Simulation summary

Ti4Ru3Pt (Pmmm); r2SCAN meta-GGA; N(E_F) with SOC 0.81 per eV per atom; E_coh with spin-orbit coupling 6.07 eV atom⁻¹
H₆MnNa₃ (No. 148), -1.2% (11-20) biaxial strain; HSE06 hybrid DFT; lowest zone-centre optic mode frequency (negative when imaginary) 102.0 cm⁻¹
amorphous (In₂O₃)₀.₃₀₇(ZnO)₀.₃₉₂(ZrO₂)₀.₃₀₁; r²SCAN+rVV10 (remark: a learned potential made the glass; this method failed its lab check; its conductivities tend to be low); vibrational thermal conductivity at 100 K in the Allen–Feldman model 0.469 W/m·K; vibrational thermal conductivity at 150 K in the Allen–Feldman model 0.622 W/m·K; vibrational thermal conductivity at 200 K in the Allen–Feldman model 0.728 W/m·K; vibrational thermal conductivity at 250 K in the Allen–Feldman model 0.800 W/m·K; vibrational thermal conductivity at 400 K in the Allen–Feldman model 0.910 W/m·K; vibrational thermal conductivity at 500 K in the Allen–Feldman model 0.942 W/m·K
Cl₄Cs₂Mn (No. 12), Oᵢ (q = 0) defect, 28-atom supercell; DFT-LDA; cell spin magnetic moment 0.000 μ_B; maximum local spin moment 4.654 μ_B